First-principles data

formula; symmetry; case; method; remark; net magnetization [μB per atom]; lab value
KAg2PuCl6; R-3; -; r2SCAN+U; -; 0.50; -
lanthanum bismuth oxide La5Bi2O12; #12; -; r2SCAN; -; 0.00; -
Ru2Ni3Cu2 intermetallic; #160; -; r2SCAN; doubtful; 0.31; -
magnetite (Fe3O4); -; at 20 GPa; r2SCAN+rVV10; doubtful: the run may have ended in a false, metastable or unconverged electronic or spin state; 2.00; Fe3O4 (Fd-3m) at ambient pressure: saturation moment per atom 0.6 μB (0 K)
lithium neptunium sulfide Li5NpS6; #12; -; r2SCAN; -; 0.00; -
NbCoRhGa; F-43m; -; r2SCAN; -; 0.50; -
CsAg intermetallic; #225; -; r2SCAN+rVV10; -; 0.00; -
cobalt boride CoB; #194; on the lattice of PtB; PBEsol+SOC; -; 0.00; -
AuBr29C15Hf30P; #8; -; r2SCAN; -; 0.00; -
YNi2Sn; Fm-3m; -; r2SCAN; -; 0.00; -
thallium manganese tin chloride Tl2MnSnCl6; #148; -; r2SCAN+U+rVV10; -; 0.00; -
zirconium aluminum carbide Zr3AlC; #63; -; r2SCAN; -; 0.00; -
manganese vanadium sulfide MnV2S6; #12; -; r2SCAN+rVV10; -; 0.56; -
MnNi3Pt4 intermetallic; #51; -; r2SCAN; -; 0.98; -
BaNiO8Te2; #148; -; PBE0; -; 0.17; -
In(SeO4)(OH); P21/c; -; HSE06+D3; -; 0.00; -
Co4AuGa5; P4/mmm; -; MS-PBEl; -; 0.20; -
BaMnOS; #11; -; N12-SX; -; 0.00; -
stannite-type CuGaSe4Zn2; -; -; r2SCAN; -; 0.00; -
Fe5IrPt4 intermetallic; #47; -; r2SCAN; -; 0.00; -
V5Ni; Cmcm; -; r2SCAN; -; 0.00; -
lanthanum platinum oxide La3PtO7; #63; -; r2SCAN; -; 0.09; -
LiCaYPd2 intermetallic; #62; -; PBEsol; -; 0.00; -
ScTiAl2 intermetallic; #123; -; r2SCAN; -; 0.00; -
Ba2CuO7Si2; #113; at 4 GPa; AK13; -; 0.08; -
ZrCoPtIn intermetallic; #216; -; r2SCAN; -; 0.00; -
silver gold fluoride Ag3AuF12; #2; -; r2SCAN; -; 0.00; -
TlSrMnI5; C2/c; -; r2SCAN+U+rVV10; -; 0.00; -
strontium magnesium germanide SrMg5Ge3; #194; -; r2SCAN; -; 0.00; -
sodium zinc fluoride NaZnF4; #14; -; r2SCAN; -; 0.17; -
TaMnO2F4; P4/mmm; 2 + 2 superlattice; r2SCAN; not the ground state; 0.46; -
Nd3TcO7; Amm2; -; r2SCAN; 4f moments left out; 0.00; -